Simulation summary

1. Ba$_{2}$Cl$_{8}$MnRb (P$\bar{1}$): DFT-HSE06 calculated least direct gap 1.89 eV
2. C$_{11}$H$_{18}$BNO$_{5}$ (P2$_{1}$): r²SCAN+rVV10 calculated least direct gap 4.33 eV